{"compound": "LiTiRhSn", "space_group": "F-43m", "method": "HSE06", "unit-cell volume (Z = 4) [Å³]": 241.4}
{"compound": "Cd4ZnHgTe6", "space_group": "Pm", "method": "PET-OMat-S (machine-learned potential)", "unit-cell volume [Å³]": 423.0, "number of formula units Z": 1, "volume per atom [Å³]": 35.25}
{"compound": "ScGaCO", "space_group": "R-3m", "method": "PBEsol", "unit cell volume (hexagonal axes) [Å³]": 283.1, "number of atoms in the cell": 24}
{"compound": "Mg2PtAl", "space_group": "P63/mmc", "method": "LDA", "cell volume (8 atoms) [Å³]": 137.3}
{"compound": "NbFeSb half-Heusler", "method": "PBEsol", "volume of the conventional unit cell [Å³]": 204.2, "number of atoms in the cell": 12}
{"compound": "Li3Ge4Cl11", "space_group": "P-1", "method": "r2SCAN", "conventional cell volume (Z = 1) [Å³]": 450.2, "volume per atom [Å³]": 25.01}
{"compound": "Zr3O", "space_group": "Imma", "method": "r2SCAN", "unit-cell volume (16 atoms) [Å³]": 287.8, "volume per atom [Å³]": 17.99}
{"compound": "CaRuO3", "space_group": "I4/mcm", "method": "PBEsol", "unit cell volume [Å³]": 225.4, "number of atoms in the cell": 20, "volume per atom [Å³]": 11.27}
{"compound": "MgInF3", "space_group": "Pm-3m", "method": "r2SCAN+rVV10", "conventional cell volume (Z = 1) [Å³]": 66.60}
{"compound": "Na2Pa2Ta2O11", "space_group": "C2/c", "method": "r2SCANh", "conventional cell volume [Å³]": 954.0, "number of atoms in the cell": 68}
{"compound": "HfZrTi2Cr8", "space_group": "P3m1", "method": "PET-OMat-S (machine-learned potential)", "volume of the unit cell [Å³]": 170.2, "number of formula units Z": 1, "volume per atom [Å³]": 14.19}
{"compound": "Ti2NbB6", "space_group": "R-3m", "method": "PET-OMAD-S (machine-learned potential)", "conventional cell volume (hexagonal axes, 27 atoms) [Å³]": 232.5}